When YbCu4Cd in F-43m, no. 216 is calculated with r2SCAN meta-GGA, the bulk modulus B is 105 GPa.
We ran r2SCAN meta-GGA on Mg3IrAl3Ge2 in P-62m, no. 189 and found that its Al quadrupolar coupling magnitude is 5.81 MHz and its maximum aluminum nuclear quadrupole resonance (NQR) frequency is 1.61 MHz.
We ran HSEsol on the (11-20) surface of Zr4C2TeSe in P-6m2 (6.9 Å film) (remark: doubtful: it includes the strain energy of another functional's geometry) and found that its specific surface energy is 2.08 J m-2.
When Mg2InHf3Ir6 in Immm, no. 71 is calculated with DFT (PBEsol), the frequency of the lowest Γ-point optical mode (negative values denote imaginary frequencies) is 87.78 cm⁻¹.
When GdLuHg2 in P4/mmm, no. 123 is calculated with r2SCAN meta-GGA, the ρλ product along the least favorable axis is 34.9 ×10⁻¹⁶ Ω m².
When IrBi2 in P21/c, no. 14 is calculated with r²SCAN+rVV10, the mean Bader basin volume V_Bader of Ir is 22.5 Å³ and the mean Bader basin volume V_Bader of Bi is 25.8 Å³.
When CdHg3Zn3S7 in R3m is calculated with WC, the hole effective mass mh* harmonically averaged over directions is 0.195 m0.
We ran r²SCAN+U on the (001) surface plane of Ca2MnAl2Si3O12(OH) in P21/m, no. 11 (terminated by a half layer of Al, with CaO beneath) and found that its specific surface energy is 1.14 J m-2.